## C6F8O4 (space group P-1)
vdW-DF3-opt2 results
conventional cell volume (Z = 1): 212.5 Å³
volume per atom: 11.80 Å³

## LuFeC2 (space group P4/nmm)
PBEsol results
conventional cell volume: 84.75 Å³
number of formula units Z: 2
volume per atom: 10.59 Å³

## RuZnCsF6 (space group No. 74)
r2SCAN results
unit-cell volume (36 atoms): 577.4 Å³
volume per atom: 16.04 Å³

## Ru7La3 (space group No. 166)
r2SCAN results
volume of the conventional unit cell (hexagonal axes, Z = 3): 676.2 Å³
volume per atom: 22.54 Å³